Computed values

Calculations on amorphous As36Ge16Se37.4Te10.6 with DFT-HSE06 (remark: a learned potential made the glass) yield a calculated energy gap excluding band tails of 1.855 eV.